Zn3Mn2MgS2Se4 [Cm]; r2SCAN; mean electron mass: 0.16 electron masses
ZnMg2CdSeTe3 [Amm2]; vdW-DF3-opt1; mean electron mass: 0.13 electron masses
BiCsSTe [R3m]; r2SCAN+rVV10; mean electron mass: 0.19 electron masses
SnCa2Sr4GeSe8 [C2/m], +2.4% shear strain between [001] and [010]; r2SCAN (remark: doubtful); mean electron mass: 0.32 electron masses
K2NaGaO3 [Cmme]; r2SCAN; mean electron mass: 0.39 electron masses
Ga2SrAs2 [P63/mmc]; r2SCAN; mean electron mass: 0.06 electron masses
Li2AgAlF6 [R3]; r2SCAN; mean electron mass: 0.66 electron masses
VCdRb2Cl6 [Fm-3m]; r2SCAN+U+rVV10; mean electron mass: 0.71 electron masses
TaCa2NaO5 [Immm]; PBEsol; mean electron mass: 1.57 electron masses
Cs3V4O14Te2Cl [Pnnm]; r2SCAN+U; mean electron mass: 9.20 electron masses
PdCaO3 [P6322]; PBEsol (remark: doubtful); mean electron mass: 2.06 electron masses
GaInNa2S4 [Amm2]; LMBJ; mean electron mass: 0.41 electron masses
C5H12GaN [P21/c]; r2SCAN+rVV10; mean electron mass: 1.70 electron masses
Sn2SeTe [Pmn21], +2.4% uniaxial strain along [100], other dimensions held; r2SCAN; mean electron mass: 0.23 electron masses
NaHSO4 [P21/c]; r2SCAN; mean electron mass: 0.56 electron masses
Cr4AlCoS8 [F-43m]; r2SCAN; mean electron mass: 2.10 electron masses
La3AtO7 [Cmcm]; r2SCAN; mean electron mass: 1.70 electron masses
C13H12ClNO [P21]; r2SCAN+rVV10; mean electron mass: 3.30 electron masses
Al4SiGe3P4 [Cm]; PBEsol (remark: doubtful); mean electron mass: 0.27 electron masses
InCd2SbO6 [R3]; SCAN; mean electron mass: 0.18 electron masses
hexagonal lithium peroxide [P63/mmc]; r2SCAN; mean electron mass: 0.94 electron masses
PtI2Cl2 [Cmmm]; r2SCAN+rVV10; mean electron mass: 0.45 electron masses
NaTiO(AsO4) [P21/c]; r2SCAN; mean electron mass: 1.70 electron masses
NaB4O8H5F2 [P-1]; r2SCAN; mean electron mass: 0.60 electron masses
C6H4AgN3O3 [P21/c]; r2SCAN+rVV10; mean electron mass: 12.00 electron masses
SrTeSe2 [Pmn21]; r2SCAN+rVV10; mean electron mass: 0.53 electron masses
zinc hexafluorostannate [P-31c]; r2SCAN; mean electron mass: 0.52 electron masses
BeAgF3 [C2/c]; r2SCAN; mean electron mass: 0.66 electron masses
C4H8F2O6Pb2S2 [C2/c]; r2SCAN+rVV10; mean electron mass: 2.00 electron masses
SnMgGe2O6 [R3]; r2SCAN+rVV10; mean electron mass: 0.34 electron masses
GaNa3As2 [Ibam]; r2SCAN+rVV10; mean electron mass: 0.58 electron masses
CsPrSe2O8 [P-3]; r2SCAN; mean electron mass: 0.63 electron masses